Simulation summary

Within r2SCANh, Ba₂HfS₄ (space group No. 139) is found to have a net magnetic moment per formula unit of 0.00 μB.

Sc₂Mg₇Sn (space group No. 123) was studied in BEEF-vdW, where its total spin moment equals 0.00 μB per formula unit.

BaZnSnWO₆ (space group No. 160) was studied in DFT (r2SCAN), where its magnetic moment equals 0.00 μB per formula unit.

Within DFT (r2SCAN), Gd₆FeBi₂ (space group No. 189) is found to have a total spin moment of 46.05 μB per formula unit.

Within DFT (PBEsol), Pd₂Rh₂Ni (space group No. 8) (remark: another spin order may be lower) is found to have a total spin moment of 0.86 μB per formula unit.

Within DFT (r2SCAN), Ti₂TaNbAu₂N₂ (space group No. 11) is found to have a total magnetic moment of 0.00 μB/formula unit.

TlCr5Se8 (space group C2/m) was studied in r2SCAN+D3 (remark: D3 may have made this false), where its total magnetic moment equals 15.00 μB/formula unit.

LiCo2S2 (space group P-4m2) was studied in DFT (r2SCAN) (remark: the magnetic order is undecided), where its net moment per formula unit equals 0.00 μB.

Within DFT (r2SCAN), Gd₃Mg₂AlSi₂O₁₂ (space group No. 142) (remark: the magnetic order is undecided) is found to have a total spin moment of 0.00 μB per formula unit.

YRhIn₅ (space group No. 123) was studied in DFT (r2SCAN), where its magnetic moment equals 0.00 μB/formula unit.

monoclinic zirconia (space group No. 14) was studied in r2SCANh, where its net magnetic moment per formula unit equals 0.00 μB.

ZrVF6 (space group Fm-3m) was studied in r2SCAN+U, where its net magnetic moment equals 0.00 μB/formula unit.

Within r2SCAN+rVV10, rhombohedral PrOF (remark: 4f moments left out) is found to have a magnetic moment of 0.00 μB/formula unit.

Within DFT (r2SCAN), W₆RuC₇ (space group No. 174) is found to have a magnetic moment of 0.00 μB/formula unit.

TlSbSeS (space group P-1) was studied in r2SCAN+rVV10, where its total magnetic moment per formula unit equals 0.00 μB.

Within DFT (PBEsol), Ti4Co16Cu3Ni (space group P-43m) (remark: another spin order may be lower) is found to have a net moment of 16.75 μB per formula unit.

rock-salt yttrium arsenide (space group No. 225) was studied in r2SCAN+rVV10, where its total spin moment per formula unit equals 0.00 μB.

Within r2SCAN+D4, NdB (space group No. 166) (remark: 4f moments left out) is found to have a net magnetic moment of 0.00 μB/formula unit.

RhIrO₄ (space group No. 113) was studied in DFT (r2SCAN), where its total spin moment per formula unit equals 0.00 μB.

PbCeGe₂O₈ (space group No. 82) was studied in DFT (r2SCAN), where its net magnetic moment per formula unit equals 0.00 μB.

Within DFT (PBEsol), CaNi₂Ge₂ (space group No. 139) is found to have a magnetic moment of 0.00 μB/formula unit.

Within PBE+U, Mg₂Cr₂Ta₂O₉ (space group No. 15) (remark: another spin order may be lower) is found to have a total spin moment of 8.00 μB per formula unit.

FeMn₂PtNi₄ (space group No. 47) was studied in optB86b-vdW (remark: not the ground state), where its total magnetic moment equals 12.38 μB per formula unit.

CsSi₂₅As₃ (space group No. 156) was studied in DFT (r2SCAN), where its net moment equals 0.00 μB per formula unit.